Q: What does vdW-DF-C09 give for tetragonal CaAlNbIr2 (space group I-4m2)?
A: The unit-cell volume (10 atoms) is 190.5 Å³.

Q: What does r2SCAN+rVV10 give for orthorhombic InSn2Sb (space group Pmmn)?
A: The unit-cell volume (8 atoms) is 280.5 Å³.